Simulation summary

- Bi2GaHf6 (P-62m, #189): DFT-r2SCAN volume of the unit cell (Z = 1) 197.5 Å³
- In2Au3PdCa2 (P3m1, #156): HSEsol+SOC cell volume 168.8 Å³, number of formula units Z 1, volume per atom 21.10 Å³
- rutile GeO2 (P42/mnm, #136): rigid-ion Morse (force field) volume of the unit cell 56.43 Å³, number of formula units Z 2
- GaScIn2O6 (R3, #146): PET-OMat-S (machine-learned potential) volume of the unit cell (hexagonal axes, Z = 3) 361.7 Å³, volume per atom 12.06 Å³